When C₈H₉BF₅NS (P1̄) is calculated with r²SCAN+rVV10, the mean C Bader volume is 8.5 Å^3, the mean H Bader volume is 6.7 Å^3, the mean B Bader volume is 2.9 Å^3, the mean N Bader volume is 9.8 Å^3, the mean S Bader volume is 26.8 Å^3 and the mean F Bader volume is 15.3 Å^3. We ran r2SCAN on WCaON₂ (P1) and found that its mean Ca Bader volume is 11.7 Å^3, its mean W Bader volume is 9.6 Å^3, its mean O Bader volume is 12.4 Å^3 and its mean N Bader volume is 13.4 Å^3. We ran r2SCAN on V₁₀Si₆B (P3̄1m) and found that its mean V Bader volume is 10.1 Å^3, its mean Si Bader volume is 16.5 Å^3 and its mean B Bader volume is 11.4 Å^3. We ran r2SCAN on Al₆Rh₅Ru (Immm) and found that its mean Ru Bader volume is 22.3 Å^3, its mean Rh Bader volume is 21.2 Å^3 and its mean Al Bader volume is 4.9 Å^3. We ran r2SCAN on Cu₇Ni (Fm3̄m) and found that its mean Ni Bader volume is 11.6 Å^3 and its mean Cu Bader volume is 11.2 Å^3. When CdCl2 (R-3m) is calculated with r²SCAN+rVV10, the mean Cd Bader volume is 15.7 Å^3 and the mean Cl Bader volume is 28.9 Å^3. We ran r2SCAN on CsNaLaF5 (C2/c) and found that its mean Cs Bader volume is 38.1 Å^3, its mean Na Bader volume is 9.4 Å^3, its mean La Bader volume is 19.4 Å^3 and its mean F Bader volume is 20.0 Å^3. When SnWO₄ (stannous tungstate) (P2/c) is calculated with r2SCAN, the mean Sn Bader volume is 23.7 Å^3, the mean W Bader volume is 9.2 Å^3 and the mean O Bader volume is 15.0 Å^3. When CoZr₃P₂ (Pnma) is calculated with r2SCAN, the mean Zr Bader volume is 15.1 Å^3, the mean Co Bader volume is 13.8 Å^3 and the mean P Bader volume is 20.6 Å^3. We ran r2SCAN on Ag4Ga3 (R-3) and found that its mean Ag Bader volume is 18.3 Å^3 and its mean Ga Bader volume is 16.0 Å^3. We ran r2SCAN on TlPd₆V (P4/mmm) and found that its mean V Bader volume is 10.1 Å^3, its mean Pd Bader volume is 16.1 Å^3 and its mean Tl Bader volume is 17.3 Å^3. When CrAgRb₂Se₄ (Fddd) is calculated with r²SCAN+rVV10, the mean Rb Bader volume is 28.1 Å^3, the mean Ag Bader volume is 22.6 Å^3, the mean Cr Bader volume is 11.2 Å^3 and the mean Se Bader volume is 37.0 Å^3.